Computed values

Task: estimate the DFT-r2SCAN result for orthorhombic HfZr2Cu3Al3 (space group Amm2).
Answer: ρλ along the worst axis 40.2 ×10⁻¹⁶ Ω m²

Task: estimate the DFT-r2SCAN result for Sc3PtIn3Ge2 (space group P-62m).
Answer: ρλ along the worst axis 24.8 ×10⁻¹⁶ Ω m²

Task: estimate the DFT-r2SCAN result for rhombohedral CuMnTeS (space group R3m).
Answer: ρλ along the worst axis 54.4 ×10⁻¹⁶ Ω m²

Q: What does DFT-r2SCAN give for Sc5CS5 (space group C2/m)?
A: The ρλ along the worst axis is 38.1 ×10⁻¹⁶ Ω m².

Q: What does DFT-r2SCAN give for rhombohedral K3Ba3IrO8 (space group R-3m)?
A: The ρλ along the worst axis is 118 ×10⁻¹⁶ Ω m² and the degree of spin polarization of the current is 100 %.

Q: What does DFT-r2SCAN give for rhombohedral Ti3NbC2 (space group R-3m)?
A: The ρλ along the worst axis is 12.6 ×10⁻¹⁶ Ω m².

Q: What does r2SCAN+rVV10 give for SnNbTe2 (space group P-6m2)?
A: The ρλ along the worst axis is 77.3 ×10⁻¹⁶ Ω m².

Task: estimate the DFT-r2SCAN result for orthorhombic CoNiSi (space group Pnma).
Answer: ρλ along the worst axis 17.1 ×10⁻¹⁶ Ω m² and degree of spin polarization of the current 57 %

Q: What does DFT-r2SCAN give for hexagonal La2Co2Cl (space group P-6m2)?
A: The ρλ along the worst axis is 82.4 ×10⁻¹⁶ Ω m² and the degree of spin polarization of the current is -18 %.

Q: What does DFT-r2SCAN give for trigonal ordered Sr0.5Ca0.5Si2 (space group P-3m1)?
A: The ρλ along the worst axis is 63.1 ×10⁻¹⁶ Ω m².

Q: What does DFT-r2SCAN give for orthorhombic ZrVB4 (space group Pbam)?
A: The ρλ along the worst axis is 41.1 ×10⁻¹⁶ Ω m².

Q: What does DFT-r2SCAN give for tetragonal LaAu2GaAl4 (space group P4/nmm)?
A: The ρλ along the worst axis is 43.7 ×10⁻¹⁶ Ω m².